Calculated properties

optB86b-vdW predicts that purple plague (AuAl2) (Fm-3m) has a unit cell volume of 219.3 Å³ and a number of atoms in the cell of 12.

r2SCAN gives As<sub>2</sub>P<sub>2</sub>Te (P2<sub>1</sub>2<sub>1</sub>2<sub>1</sub>) a unit cell volume (20 atoms) of 577.2 Å³.

HSEsol gives ZnCdTe<sub>2</sub> (P-4m2) a unit cell volume (4 atoms) of 123.6 Å³ and a volume per atom of 30.90 Å³.

PBEsol predicts that CaNb2Ir2 (I4/mmm) has a unit cell volume (10 atoms) of 202.1 Å³.